According to r²SCAN+U, Mn₃Fe₃(PO₄)₄ (#4) has an average Bader volume of Mn of 11.3 Å^3, an average Bader volume of Fe of 11.1 Å^3, an average Bader volume of P of 2.7 Å^3 and an average Bader volume of O of 14.4 Å^3.